Calculations on the 119Sn Mössbauer spectrum of CoInSn [F-43m] with r2SCAN meta-GGA yield a Sn IS vs. CaSnO3 or SnO2 of 1.75 mm/s, a Mössbauer quadrupole splitting of tin of -0.06 mm/s, a Vzz at the Sn nucleus of 0.72 ×10²¹ V/m² and a Sn-site field-gradient asymmetry parameter of 0.43.
With r2SCAN meta-GGA, we obtain for MnPd4 [I4/m] a maximum phonon frequency of 218 cm^-1, an average phonon wavenumber of 144 cm^-1, an equivalent Debye temperature for the first phonon frequency moment of 276 K, a maximum phonon gap width Δω_max of 0 cm^-1, a zero-point energy (ZPE) of 26.8 meV atom⁻¹ and a specific heat cv at 298 K of 0.248 J g⁻¹ K⁻¹.
Calculations on intermetallic TaNb3In [C2/m] with r2SCAN meta-GGA yield an orbital-resolved DOS at EF for Ta 5d (eV⁻¹ per Ta atom) of 0.97, an orbital-resolved DOS at EF for Nb 4d (eV⁻¹ per Nb atom) of 1.08, an orbital-resolved DOS at EF for In 5s (eV⁻¹ per In atom) of 0.040 and an orbital-resolved DOS at EF for In 5p (eV⁻¹ per In atom) of 0.27.
Calculations on La2LuAlS6 [R3] with DFT (PBEsol) yield a minimum optical phonon frequency ω_min at the Γ point (imaginary modes negative) of 70.64 cm^-1, a ⟨ε∞⟩ of 7.568, a zero-frequency electronic refractive index (directional average) of 2.751 and a double refraction (ne − no) of -0.062.